First-principles data

1. ordered Sn0.75Ge0.25Se in Pm: r2SCAN+rVV10 cell volume V (8 atoms) 210.2 Å³
2. Mo2Mn2CuAl2B2 in Cmmm: DFT-r2SCAN cell volume V (Z = 2) 219.4 Å³
3. BaO6Br2 in C2/c: DFT-HSE06 cell volume V (36 atoms) 677.7 Å³
4. Lu2NSeF in C2/m: AM05 cell volume V (20 atoms) 344.3 Å³
5. TiNbGa2As2 in P4mm: SevenNet-0 (machine-learned potential) cell volume V 101.7 Å³, number of formula units Z 1
6. AuAl7 in Fm-3m: DFT-r2SCAN cell volume V (32 atoms) 508.8 Å³
7. CaZn2P2 in P-3m1: PET-MAD-S 1.6 (machine-learned potential) cell volume V (5 atoms) 95.21 Å³
8. Mn6MoO12 in R-3: DFT-r2SCAN cell volume V (hexagonal axes) 584.2 Å³, number of atoms in the cell 57, volume per atom 10.25 Å³